Calculated properties

Formula  Symmetry  Theory  Remark  Result
ordered In0.5Ga0.25Al0.25As0.75P0.25  Cm  rMS-RPBEl  -  volume of the conventional unit cell (16 atoms) 407.0 Å³
LiSbF6  R-3  r2SCAN+rVV10  -  volume of the conventional unit cell (hexagonal axes, Z = 3) 289.0 Å³
intermetallic Sc3CuPd  P2/m  PET-OMat-S (machine-learned potential)  -  volume of the conventional unit cell (10 atoms) 204.5 Å³
hexagonal CdSe  -  PBE+rVV10L  -  volume of the conventional unit cell 117.1 Å³; number of formula units Z 2
intermetallic Pd2AgSn  Fm-3m  r2SCAN  -  volume of the conventional unit cell (Z = 4) 268.4 Å³
magnesium scandium sulfide (MgScS2)  R-3m  mBEEF  -  volume of the conventional unit cell (hexagonal axes) 212.3 Å³; number of atoms in the cell 12
alpha-CaH2  -  BLYP  -  volume of the conventional unit cell 146.5 Å³; number of atoms in the cell 12
Zr2Si3C5  I-4m2  HSE06  -  volume of the conventional unit cell 250.4 Å³; number of atoms in the cell 20
Pt4Si3Ge  Pm  PBEsol  -  volume of the conventional unit cell 121.7 Å³; number of formula units Z 1
yttrium copper sulfide (Y2CuS4)  P21/c  r2SCAN  -  volume of the conventional unit cell 554.1 Å³; number of atoms in the cell 28; volume per atom 19.79 Å³
Rb3TaSeTe3  R3m  PET-OMat-S (machine-learned potential)  -  volume of the conventional unit cell (hexagonal axes) 1053 Å³; number of formula units Z 3
LuTaO4  P-4m2  PET-OMAD-S+D3(BJ) (machine-learned potential)  -  volume of the conventional unit cell (Z = 1) 64.95 Å³
intermetallic Au2AgCoIn2  C2  PBEsol  not the ground state  volume of the conventional unit cell 213.3 Å³; number of atoms in the cell 12
Ca2TeBr2  C2/m  optB88-vdW  -  volume of the conventional unit cell 323.2 Å³; number of formula units Z 2
rubidium titanium fluoride (Rb2TiF6)  P-3m1  r2SCAN+rVV10  -  volume of the conventional unit cell (9 atoms) 139.2 Å³
cesium actinium molybdenum oxide (CsAcMo2O8)  P-3m1  r2SCAN  -  volume of the conventional unit cell (Z = 1) 283.7 Å³
Y6C2S  C2/m  r2SCAN  -  volume of the conventional unit cell (Z = 2) 434.5 Å³
LaNi2Sn2  I4/mmm  r2SCAN  -  volume of the conventional unit cell 208.3 Å³; number of formula units Z 2
Th2N2Te  I4/mmm  r2SCAN  -  volume of the conventional unit cell 222.2 Å³; number of formula units Z 2; volume per atom 22.22 Å³
thallium vanadium oxide (TlV3O8)  P21/m  r2SCAN  -  volume of the conventional unit cell (Z = 2) 327.8 Å³
V  Im-3m  CHGNet 0.3.0 (machine-learned potential)  -  volume of the conventional unit cell 26.90 Å³; number of atoms in the cell 2
Ag2SiSn  P4/mmm  SCAN+rVV10  -  volume of the conventional unit cell 74.87 Å³; number of atoms in the cell 4
calcium silver nitride (Ca2AgN)  Cmcm  r2SCAN  -  volume of the conventional unit cell 322.7 Å³; number of formula units Z 4
sodium iron tin sulfide (Na2FeSnS4)  Fmm2  PBEsol  -  volume of the conventional unit cell (Z = 4) 780.3 Å³; volume per atom 24.38 Å³
Pd4Cu3Sn  P4/mmm  r2SCAN  -  volume of the conventional unit cell 114.1 Å³; number of atoms in the cell 8
cesium potassium chromium chloride (Cs2KCr2Cl7)  I4/mmm  r2SCAN+U+rVV10  -  volume of the conventional unit cell 657.6 Å³; number of formula units Z 2
hafnium telluride (Hf3Te2)  I4/mmm  HSE06+D3(BJ)  -  volume of the conventional unit cell 227.8 Å³; number of atoms in the cell 10
CoNi4  C2/m  PET-OMat-S (machine-learned potential)  -  volume of the conventional unit cell 107.7 Å³; number of formula units Z 2; volume per atom 10.77 Å³
Ga7AlN5As3  P3m1  HSE06  -  volume of the conventional unit cell 240.6 Å³; number of formula units Z 1
rubidium lead titanium oxide (Rb4PbTiO6)  C2/m  r2SCAN+U  -  volume of the conventional unit cell 912.0 Å³; number of atoms in the cell 48
intermetallic VCuNi  P-6m2  optB86b-vdW  -  volume of the conventional unit cell 35.44 Å³; number of atoms in the cell 3
hafnium tin oxide (HfSnO4)  R-3m  PET-OMat-S (machine-learned potential)  -  volume of the conventional unit cell (hexagonal axes) 200.7 Å³; number of formula units Z 3